Computed values

AlHf2C (No. 12); DFT (PBEsol); volume of the conventional unit cell (Z = 2) 130.1 Å³
SnPbSi2O8 (P2/m); r2SCAN+rVV10; unit cell volume (12 atoms) 122.5 Å³; volume per atom 10.21 Å³
VCrFe (P4/nmm); DFT (PBEsol); cell volume 68.90 Å³; number of formula units Z 2; volume per atom 11.48 Å³
TiGe3C4 (No. 156); DFT-LDA; conventional cell volume 95.45 Å³; number of formula units Z 1; volume per atom 11.93 Å³
V2HfBaO8 (No. 164); optPBE-vdW; cell volume (Z = 1) 203.1 Å³; volume per atom 16.93 Å³
BiTi2AlO6 (No. 107); PET-OMat-S (machine-learned potential); unit cell volume 270.3 Å³; number of formula units Z 2
Zn2Mo3O8 (P63mc); DFT (PBEsol); unit cell volume (Z = 2) 283.4 Å³
Hf4GeC2S (No. 187); DFT (r2SCAN); cell volume (Z = 1) 122.9 Å³; volume per atom 15.36 Å³
C7H4Cl2O (No. 4); vdW-DF3-opt1; volume of the unit cell (Z = 2) 329.0 Å³; volume per atom 11.75 Å³
AlAuTi (No. 187); BEEF-vdW; conventional cell volume (3 atoms) 50.83 Å³
Na2CsGd3S6 (No. 12); DFT (PBEsol); volume of the unit cell 611.9 Å³; number of formula units Z 2
Mg4BaSrSb4 (No. 10); DFT (PBEsol); volume of the conventional unit cell (10 atoms) 306.1 Å³
GaSCl (No. 38); HSE06+D3; cell volume V (Z = 2) 168.6 Å³; volume per atom 28.10 Å³
Pt (No. 229); EAM (force field); unit cell volume (2 atoms) 30.05 Å³
C2H6N10S2 (No. 2); HSE06+D3(BJ); cell volume V 212.3 Å³; number of formula units Z 1; volume per atom 10.61 Å³
Ge2IBr3 (No. 164); rVV10; unit cell volume 380.7 Å³; number of formula units Z 2
InAu3Sc4 (No. 12); PET-OMAD-S (machine-learned potential); cell volume V 312.3 Å³; number of formula units Z 2
Ni2CoPtSi2 (No. 156); DFT-LDA; volume of the unit cell (Z = 1) 67.30 Å³
Br (No. 139); rev-vdW-DF2; volume of the unit cell (2 atoms) 57.56 Å³
Bi2CoMnV2 (No. 160); MACE-MPA-0 (machine-learned potential); cell volume V (hexagonal axes) 321.2 Å³; number of formula units Z 3
VAgKF6 (No. 216); DFT (PBE); cell volume 641.1 Å³; number of formula units Z 4
HgBeBr4 (P-42c); HSE06+D3; unit cell volume (Z = 2) 346.3 Å³
AlGaAs2 (No. 6); SevenNet-l3i5+D3(BJ) (machine-learned potential); unit cell volume (4 atoms) 91.86 Å³
Al8Pt4MoTaTi2 (No. 42); MACE-MPA-0 (machine-learned potential); cell volume 1007 Å³; number of atoms in the cell 64